Computed values

Calculations on the zirconium titanium oxide ZrTiO4 (#7) with PET-OMat-S (machine-learned potential) yield a conventional cell volume (12 atoms) of 134.6 Å³ and a volume per atom of 11.22 Å³.

With MACE-MPA-0 (machine-learned potential), we obtain for Ga2Al2P3Sb (Pm) a volume of the conventional unit cell of 181.5 Å³ and a number of formula units Z of 1.

With GGA-PBEsol, we obtain for W4IrRhAl6 intermetallic (#164) a volume of the conventional unit cell of 171.5 Å³ and a number of formula units Z of 1.

With HSE, we obtain for the yttrium scandium silver selenide Y2Sc3AgSe8 (#160) a unit cell volume (hexagonal axes, 42 atoms) of 1132 Å³ and a volume per atom of 26.96 Å³.

Calculations on Ba2CaB2O6 (#166) with r²SCAN yield a volume of the conventional unit cell (hexagonal axes, Z = 3) of 456.4 Å³.

With GGA-PBEsol, we obtain for HfNb2 intermetallic (#63) a cell volume of 225.0 Å³ and a number of formula units Z of 4.

Calculations on cubic perovskite CaCsBr3 with r²SCAN+rVV10 yield a conventional cell volume of 181.1 Å³ and a number of atoms in the cell of 5.

Calculations on BeHg2Zn2Te5 (R3m) with PET-OMat-S (machine-learned potential) yield a conventional cell volume (hexagonal axes, Z = 3) of 929.4 Å³.

Calculations on Ta2Nb2BC (P-3m1) with DFT-LDA yield a volume of the conventional unit cell of 82.36 Å³, a number of formula units Z of 1 and a volume per atom of 13.73 Å³.

With SevenNet-0 (machine-learned potential), we obtain for Ti2Ta2NbRu5 intermetallic (#123) a unit cell volume (Z = 1) of 155.5 Å³.

Calculations on Kurrol's salt (NaPO3) (#14) with r²SCAN+rVV10 yield a conventional cell volume of 505.6 Å³ and a number of formula units Z of 8.

Calculations on GaScGeSiO7 (#1) with SevenNet-l3i5 (machine-learned potential) yield a cell volume V of 128.3 Å³, a number of formula units Z of 1 and a volume per atom of 11.67 Å³.

Calculations on BiGeTaO6 (#7) with r²SCAN+rVV10 yield a unit cell volume (Z = 2) of 248.0 Å³ and a volume per atom of 13.78 Å³.

Calculations on CsNaCdO2 (C2/m) with MACE-MPA-0 (machine-learned potential) yield a cell volume V (Z = 4) of 415.0 Å³.

Calculations on Ga2SeS (#156) with PET-MAD-S 1.6+D3(BJ) (machine-learned potential) yield a volume of the conventional unit cell (8 atoms) of 182.5 Å³.

With PET-MAD-S 1.6+D3(BJ) (machine-learned potential), we obtain for the magnesium cadmium zinc oxide Mg3CdZn2O6 (#156) a unit-cell volume (12 atoms) of 148.2 Å³.